Simulation summary

Task: estimate the r2SCAN+rVV10 result for spinel nickel cobalt sulfide.
Answer: unit cell volume 795.8 Å³ and number of atoms in the cell 56

Task: estimate the r²SCAN result for Th₂Ag [I4/mcm].
Answer: volume of the unit cell 336.2 Å³ and number of atoms in the cell 12

Task: estimate the WC result for ordered InP₀.₅As₀.₅ [P3m1].
Answer: unit cell volume 108.5 Å³ and number of atoms in the cell 4

Q: What does r2SCAN+rVV10 give for Ta₂NbCl₇ [I4/mmm]?
A: The volume of the conventional unit cell (Z = 4) is 960.0 Å³ and the volume per atom is 24.00 Å³.

Task: estimate the r²SCAN result for tungsten dioxide [Pa3̄].
Answer: cell volume (12 atoms) 122.7 Å³ and volume per atom 10.23 Å³

Q: What does r²SCAN give for Y2Ni2Si [C2/c]?
A: The cell volume V is 355.0 Å³, the number of atoms in the cell is 20 and the volume per atom is 17.75 Å³.

Task: estimate the PBE result for CrPS3 [P63].
Answer: unit-cell volume (10 atoms) 196.0 Å³

Q: What does PBEsol give for PdGa2 [I4/mcm]?
A: The unit cell volume (12 atoms) is 193.1 Å³.